Computed values

Crystal & Symmetry & Functional & Result \\
\hline
1T-SiTe2 & P-3m1 & DFT-r2SCAN & unit cell volume 88.54 Å³; number of atoms in the cell 3 \\
KYF4 & R-3m & DFT-PBE & unit cell volume (hexagonal axes) 296.5 Å³; number of atoms in the cell 18 \\
LiF & Fm-3m & PET-OMAD-S (machine-learned potential) & unit cell volume (8 atoms) 64.12 Å³ \\
Hf$_{2}$AlGe$_{3}$ (hafnium aluminum germanide) & Amm2 & DFT-r2SCAN & unit cell volume (Z = 2) 212.6 Å³ \\
Hf$_{2}$Ti$_{2}$NbC$_{3}$N$_{2}$ & Imm2 & SevenNet-0 (machine-learned potential) & unit cell volume (Z = 2) 223.7 Å³; volume per atom 11.18 Å³ \\
Ga2AlP3 & P3m1 & CHGNet 0.3.0 (machine-learned potential) & unit cell volume 125.2 Å³; number of formula units Z 1 \\
Nb2TiVO8 & Pmmm & DFT-PBEsol & unit cell volume (12 atoms) 131.3 Å³ \\
intermetallic VCr$_{2}$ & Fd$\bar{3}$m & MACE-MPA-0 (machine-learned potential) & unit cell volume 301.3 Å³; number of formula units Z 8 \\